Computed values

optB88-vdW gives CeNI (P4/nmm, no. 129) a cell volume V of 151.3 Å³ and a number of atoms in the cell of 6.
HSE06 gives AgSbF6 (R-3) a cell volume V (hexagonal axes) of 470.4 Å³ and a number of formula units Z of 3.
r2SCAN predicts that Cu$_8$Zn$_2$Ge (C2/m, no. 12) has a cell volume V of 266.6 Å³ and a number of formula units Z of 2.
PBEsol predicts that InBPSb (P3m1) has a cell volume V of 85.87 Å³ and a number of atoms in the cell of 4.
r2SCAN gives In$_2$Ti$_3$TeO$_{12}$ (Cmm2, no. 35) a cell volume V of 410.8 Å³ and a number of formula units Z of 2.
HSE06 gives Na2CoO3 (Cmc21) a cell volume V (Z = 4) of 341.3 Å³ and a volume per atom of 14.22 Å³.
PBEsol predicts that KRbHfCl$_6$ (F$\bar{4}$3m, no. 216) has a cell volume V (36 atoms) of 982.2 Å³.
r2SCAN+rVV10 predicts that Hf$_4$B$_4$Bi$_3$ (P$\bar{3}$m1, no. 164) has a cell volume V of 187.9 Å³ and a number of atoms in the cell of 11.